First-principles data

Q: What does r2SCAN+rVV10 give for tetragonal RaWS₄ (I4̄, no. 82)?
A: The magnetic moment is 0.00 μB per formula unit.

Task: estimate the TASK result for Mg7MnO8 (P4/mmm) (remark: another spin order may be lower).
Answer: magnetic moment per formula unit 5.00 μB

Q: What does r2SCAN+rVV10 give for rhombohedral CuAsS₂ (R3̄, no. 148)?
A: The total spin moment per formula unit is 0.00 μB.

Task: estimate the r2SCAN result for tetragonal Y₂ReO₅ (P4/n, no. 85).
Answer: magnetic moment 0.00 μB per formula unit